Calculations on hexagonal ferrous telluride (P63/mmc) (double counting: following, bands: pbesol, kelvin: 600) with PBEsol+DMFT at 600 K, paramagnetic yield a DMFT spectral gap in the paramagnetic state of 0.0 eV, a largest long-lived local moment along one axis in paramagnetic DMFT of 3.62 μB and a largest instantaneous local magnetic moment along one axis from DMFT of 3.68 μB. With r2SCAN+rVV10 shifted to the HSE06 gap, we obtain for (C6H6O2)(C10H2N4) (P-1) a direct absorption onset at α = 10 μm⁻¹ of 1.76 eV and a theoretical maximum power conversion efficiency of a 0.5 μm thick solar cell from direct absorption of 14.6 %. Calculations on orthorhombic Hf2Zr (Cmcm) with r2SCAN meta-GGA yield a zirconium electric field gradient (Vzz) of 4.85 ×10²¹ V/m², an asymmetry parameter of the electric field gradient at Zr of 0.13, a Zr quadrupolar coupling magnitude of 20.6 MHz and a Zr NQR frequency ν_NQR (highest line) of 6.17 MHz. With r2SCAN meta-GGA, we obtain for tetragonal Zr2Ti5NbCo2 (P4/mbm) a shortest Ti–Co bond length of 2.41 Å, a shortest Ti–Nb bond length of 2.78 Å and a shortest Zr–Co bond length of 2.95 Å. Calculations on cubic Ga3Se4 (P-43m) with Meep, on r2SCAN+rVV10 yield a polarization extinction ratio (PER) of the wire grid at 365 nm of 11.5 dB and a wire grid polarizer transmission (365 nm) of 78 %. Calculations on orthorhombic Ag5AuZn6 (Cmmm) with r2SCAN meta-GGA yield a mean atoms-in-molecules (AIM) charge on Ag of -0.28 e, a mean atoms-in-molecules (AIM) charge on Au of -0.81 e and a mean atoms-in-molecules (AIM) charge on Zn of 0.36 e. Calculations on monoclinic Mn4P3 (C2/m) with DFT (PBEsol) yield a ρ of 6.470 g cm⁻³, a mean NN distance of 2.219 Å, a unit-cell edge length a of 12.42 Å, a b of 3.108 Å, a unit-cell parameter c of 8.473 Å and a lattice angle β of the conventional cell of 101.1 °. With r2SCAN with HSE06 band edges, we obtain for Mg2Au on 3C-SiC(001) (remark: this method failed its lab check) an n-type Schottky barrier of 0.57 eV and a p-type Schottky barrier of 1.65 eV. With r2SCAN+rVV10, we obtain for tetragonal CuMn2InSe4 (I-42m) (calculated at 300 K) an intragranular κ_lat along the a axis (grain size 100 nm) of 2.7 W/mK, a single-grain lattice thermal conductivity κl (b axis, 100 nm grain) of 2.7 W/mK and a c-axis lattice thermal conductivity of a single 100 nm grain of 2.6 W/mK. With r2SCAN meta-GGA, we obtain for monoclinic La4FeZn (C2/c) a 11 component of the elastic stiffness tensor in Voigt notation of 59.5 GPa, a 12 component of the elastic stiffness tensor in Voigt notation of 22.0 GPa, a 13 component of the elastic stiffness tensor in Voigt notation of 23.9 GPa, a 22 component of the elastic stiffness tensor in Voigt notation of 52.7 GPa, a 23 component of the elastic stiffness tensor in Voigt notation of 16.0 GPa and a 33 component of the elastic stiffness tensor in Voigt notation of 40.9 GPa. Calculations on a neutral V_Ba center in cubic barium metastannate (Ba-rich growth conditions) with r2SCAN meta-GGA yield an energy of formation of 9.9 eV. With r2SCAN+rVV10, we obtain for I4/mmm In(101) on Cm InGa3N4(010) [wurtzite (11-20)] a minimum interfacial distance of 2.19 Å and an interface dipole of -0.37 eV. With r2SCAN meta-GGA, we obtain for hexagonal NdCo3Ga2 (P6/mmm) a mean atoms-in-molecules (AIM) charge on Nd of 1.44 e, a mean atoms-in-molecules (AIM) charge on Co of -0.37 e and a mean atoms-in-molecules (AIM) charge on Ga of -0.16 e. Calculations on a H_i center in monoclinic Mg5CdS6 (C2/m) with r2SCAN with HSE06 band edges (remark: further charges may be stable) yield a transition level ε(+/-) measured from the VBM of 2.58 eV and a transition level ε(+/-) measured down from the CBM of 0.48 eV. With r2SCAN meta-GGA, we obtain for GdCuSnSe2S (Cmcm) a shortest Cu–S bond length of 2.38 Å, a shortest Cu–Se bond length of 2.46 Å, a shortest Gd–S bond length of 2.77 Å and a shortest Sn–Se bond length of 3.06 Å. Calculations on a (20-1) slab of monoclinic CaFeO2Cl (C2/m) (outermost layer OCl, subsurface Fe, from the bulk band edges) with HSE06 hybrid DFT yield a surface ionisation energy of 7.0 eV.